Computed values

When B₆CaTi₂ [P6/mmm] is calculated with PBE, the density is 3.85 g/cc, the decomposition energy (negative if stable) is 65 meV per atom, the cohesive energy (E_coh) is 6.31 eV per atom and the density of states at the Fermi level is 0.24 per eV per atom. We ran SevenNet-l3i5 (machine-learned potential) on ordered Sc₀.₂₅Ga₀.₅Al₀.₂₅N [Pm] (+2% uniaxial strain along [010]) and found that its mean atomic volume is 12.2 Å³ per atom. We ran HSE06 on SrGa2Sn4 [Amm2] and found that its formation energy per atom is -0.23 eV per atom. We ran PW91 on B2 AgSc (at 7.5 GPa) and found that its computed bandgap energy is 0.00 eV.